First-principles data

HSE06 + SOC gives rhombohedral ScCuTe2 in R3m, rhombohedral an intrinsic σ/τ at 300 K of 0.0011 ×10¹⁸ per Ω m s, an intrinsic σ/τ at 600 K of 0.16 ×10¹⁸ per Ω m s and an intrinsic σ/τ at 900 K of 1.0 ×10¹⁸ per Ω m s.

HSE06 + SOC predicts that AuInTe2 in I-42m has an intrinsic σ/τ at 900 K of 0.00019 ×10¹⁸ per Ω m s.

r2SCAN + SOC gives monoclinic Ag2GeTe3 in Cc, monoclinic (remark: The undoped crystal's own electrons and holes change the coefficient by 10 μV/K or more up to 10¹⁹ per cm³ at 300 K, up to 10¹⁹ at 600 K and up to 10²⁰ at 900 K, and the second set's often at heavier doping and lower temperature too. Those values, of which some even have their sign reversed, hang on the gap, and on giving electrons and holes the same relaxation time. r2SCAN usually makes a gap too narrow. HSE06 gives these bands a gap of 0.27 eV) an intrinsic σ/τ at 300 K of 0.24 ×10¹⁸ per Ω m s, an intrinsic σ/τ at 600 K of 1.1 ×10¹⁸ per Ω m s and an intrinsic σ/τ at 900 K of 2.9 ×10¹⁸ per Ω m s.

r2SCAN + SOC predicts that tetragonal ZnCa2SbN in P4/mmm, tetragonal (remark: The undoped crystal's own electrons and holes change the coefficient by 10 μV/K or more up to 10²¹ per cm³ at 300 K, up to 10²¹ at 600 K and up to 10²¹ at 900 K, and the second set's often at heavier doping and lower temperature too. Those values hang on the overlap, and on giving electrons and holes the same relaxation time. r2SCAN can close a real gap. HSE06 gives these bands no gap) has an intrinsic a-axis conductivity per unit relaxation time (σa/τ) at T = 300 K of 38 ×10¹⁸ per Ω m s, an intrinsic a-axis conductivity per unit relaxation time (σa/τ) at T = 600 K of 38 ×10¹⁸ per Ω m s, an intrinsic a-axis conductivity per unit relaxation time (σa/τ) at T = 900 K of 39 ×10¹⁸ per Ω m s, a ratio of c-axis electrical conductivity to relaxation time at 300 K without doping of 130 ×10¹⁸ per Ω m s, a ratio of c-axis electrical conductivity to relaxation time at 600 K without doping of 130 ×10¹⁸ per Ω m s and a ratio of c-axis electrical conductivity to relaxation time at 900 K without doping of 140 ×10¹⁸ per Ω m s.

r2SCAN + SOC gives monoclinic RuBiSe in P2_1/c, monoclinic (remark: The undoped crystal's own electrons and holes change the coefficient by 10 μV/K or more up to 10¹⁹ per cm³ at 600 K and up to 10²⁰ at 900 K, and the second set's often at heavier doping and lower temperature too. Those values, of which some even have their sign reversed, hang on the gap, and on giving electrons and holes the same relaxation time. r2SCAN usually makes a gap too narrow. HSE06 gives these bands a gap of 0.80 eV) an intrinsic σ/τ at 300 K of 0.00060 ×10¹⁸ per Ω m s, an intrinsic σ/τ at 600 K of 0.14 ×10¹⁸ per Ω m s and an intrinsic σ/τ at 900 K of 1.1 ×10¹⁸ per Ω m s.

r2SCAN + SOC predicts that gamma-MoC in P-6m2 (remark: The undoped crystal's own electrons and holes change the coefficient by 10 μV/K or more up to 10²¹ per cm³ at 300 K, up to 10²¹ at 600 K and up to 10²¹ at 900 K, and the second set's often at heavier doping and lower temperature too. Those values hang on the overlap, and on giving electrons and holes the same relaxation time. r2SCAN can close a real gap. HSE06 gives these bands no gap) has an intrinsic σ/τ at 300 K of 350 ×10¹⁸ per Ω m s, an intrinsic σ/τ at 600 K of 350 ×10¹⁸ per Ω m s and an intrinsic σ/τ at 900 K of 350 ×10¹⁸ per Ω m s.

r2SCAN + SOC gives tetragonal GaInZnSe4 in I-4, tetragonal an intrinsic a-axis conductivity per unit relaxation time (σa/τ) at T = 900 K of 0.00022 ×10¹⁸ per Ω m s and a ratio of c-axis electrical conductivity to relaxation time at 900 K without doping of 0.00019 ×10¹⁸ per Ω m s.

r2SCAN + SOC predicts that Ba3Sr3As4P2 in P-62m (remark: The undoped crystal's own electrons and holes change the coefficient by 10 μV/K or more up to 10¹⁸ per cm³ at 600 K and up to 10¹⁹ at 900 K, and the second set's often at heavier doping and lower temperature too. Those values, of which some even have their sign reversed, hang on the gap, and on giving electrons and holes the same relaxation time. r2SCAN usually makes a gap too narrow. HSE06 gives these bands a gap of 0.87 eV) has an intrinsic σ/τ at 300 K of 3.8e-05 ×10¹⁸ per Ω m s, an intrinsic σ/τ at 600 K of 0.024 ×10¹⁸ per Ω m s and an intrinsic σ/τ at 900 K of 0.28 ×10¹⁸ per Ω m s.